We ran r2SCAN + SOC on valence-band holes in TaInBaO5 (space group C2/c) and found that its absolute Seebeck coefficient S(T = 300 K) at doping level N = 1e+18 cm⁻³ is 700 μV/K, its absolute Seebeck coefficient S(T = 300 K) at doping level N = 1e+19 cm⁻³ is 502 μV/K, its absolute Seebeck coefficient S(T = 300 K) at doping level N = 1e+20 cm⁻³ is 304 μV/K and its absolute Seebeck coefficient S(T = 300 K) at doping level N = 1e+21 cm⁻³ is 114 μV/K.
When valence-band holes in AuBaSe3 (space group P21/m) is calculated with r2SCAN + SOC (remark: The undoped crystal's own electrons and holes change the coefficient by 10 μV/K or more up to 10²¹ per cm³ at 300 K, up to 10²¹ at 600 K and up to 10²¹ at 900 K, and the second set's often at heavier doping and lower temperature too. Those values, of which some even have their sign reversed, hang on the overlap, and on giving electrons and holes the same relaxation time. r2SCAN can close a real gap. HSE06 gives these bands no gap), the absolute Seebeck coefficient S(T = 300 K) at doping level N = 1e+18 cm⁻³ is 0 μV/K, the absolute Seebeck coefficient S(T = 300 K) at doping level N = 1e+19 cm⁻³ is 0 μV/K, the absolute Seebeck coefficient S(T = 300 K) at doping level N = 1e+20 cm⁻³ is 1 μV/K and the absolute Seebeck coefficient S(T = 300 K) at doping level N = 1e+21 cm⁻³ is -5 μV/K.
When n-type conduction in AgLaBaTe2Se (space group Cmcm) is calculated with r2SCAN + SOC, the absolute Seebeck coefficient S(T = 300 K) at doping level N = 1e+18 cm⁻³ is -434 μV/K, the absolute Seebeck coefficient S(T = 300 K) at doping level N = 1e+19 cm⁻³ is -242 μV/K, the absolute Seebeck coefficient S(T = 300 K) at doping level N = 1e+20 cm⁻³ is -86 μV/K and the absolute Seebeck coefficient S(T = 300 K) at doping level N = 1e+21 cm⁻³ is -23 μV/K.
We ran r2SCAN + SOC on n-type conduction in Ca4LaO10B3 (space group Cm) and found that its absolute Seebeck coefficient S(T = 300 K) at doping level N = 1e+18 cm⁻³ is -524 μV/K, its absolute Seebeck coefficient S(T = 300 K) at doping level N = 1e+19 cm⁻³ is -332 μV/K, its absolute Seebeck coefficient S(T = 300 K) at doping level N = 1e+20 cm⁻³ is -174 μV/K and its absolute Seebeck coefficient S(T = 300 K) at doping level N = 1e+21 cm⁻³ is -39 μV/K.
When n-type conduction in GeAsS (space group Pnna) is calculated with HSE06 + SOC, the absolute Seebeck coefficient S(T = 300 K) at doping level N = 1e+18 cm⁻³ is -538 μV/K, the absolute Seebeck coefficient S(T = 300 K) at doping level N = 1e+19 cm⁻³ is -343 μV/K, the absolute Seebeck coefficient S(T = 300 K) at doping level N = 1e+20 cm⁻³ is -171 μV/K and the absolute Seebeck coefficient S(T = 300 K) at doping level N = 1e+21 cm⁻³ is -58 μV/K.
When valence-band holes in V2SrF12 (space group P-4m2) is calculated with r2SCAN + SOC (remark: The holes are so heavy that they may hop rather than move in bands, which the calculation assumes), the absolute Seebeck coefficient S(T = 300 K) at doping level N = 1e+18 cm⁻³ is 786 μV/K, the absolute Seebeck coefficient S(T = 300 K) at doping level N = 1e+19 cm⁻³ is 588 μV/K, the absolute Seebeck coefficient S(T = 300 K) at doping level N = 1e+20 cm⁻³ is 390 μV/K and the absolute Seebeck coefficient S(T = 300 K) at doping level N = 1e+21 cm⁻³ is 194 μV/K.
When valence-band holes in Mg2BaGe2 (space group I4/mmm) is calculated with r2SCAN + SOC (remark: The undoped crystal's own electrons and holes change the coefficient by 10 μV/K or more up to 10²⁰ per cm³ at 300 K, up to 10²¹ at 600 K and up to 10²¹ at 900 K, and the second set's often at heavier doping and lower temperature too. Those values, of which some even have their sign reversed, hang on the overlap, and on giving electrons and holes the same relaxation time. r2SCAN can close a real gap. HSE06 gives these bands no gap), the absolute Seebeck coefficient S(T = 300 K) at doping level N = 1e+18 cm⁻³ is -1 μV/K, the absolute Seebeck coefficient S(T = 300 K) at doping level N = 1e+19 cm⁻³ is -1 μV/K, the absolute Seebeck coefficient S(T = 300 K) at doping level N = 1e+20 cm⁻³ is 1 μV/K and the absolute Seebeck coefficient S(T = 300 K) at doping level N = 1e+21 cm⁻³ is 10 μV/K.
We ran HSE06 + SOC on holes in Sr2Ta2O7 (space group Cmc21) and found that its absolute Seebeck coefficient S(T = 300 K) at doping level N = 1e+18 cm⁻³ is 683 μV/K, its absolute Seebeck coefficient S(T = 300 K) at doping level N = 1e+19 cm⁻³ is 485 μV/K, its absolute Seebeck coefficient S(T = 300 K) at doping level N = 1e+20 cm⁻³ is 291 μV/K and its absolute Seebeck coefficient S(T = 300 K) at doping level N = 1e+21 cm⁻³ is 119 μV/K.